First-principles data

With r2SCAN meta-GGA, we obtain for DyMn$_{2}$Ge$_{2}$ (I4/mmm) a unit cell volume (10 atoms) of 180.2 Å³ and a volume per atom of 18.02 Å³.
With HSE06 hybrid DFT, we obtain for Cd$_{2}$Mg$_{2}$SSe$_{3}$ (P3m1) a unit cell volume of 214.1 Å³ and a number of formula units Z of 1.
Calculations on LaSBr (P2$_{1}$/c) with r2SCAN meta-GGA yield a cell volume V (12 atoms) of 361.6 Å³.
With DFT (PBE), we obtain for HgZn$_{3}$S$_{4}$ (P3m1) a unit-cell volume of 174.0 Å³ and a number of formula units Z of 1.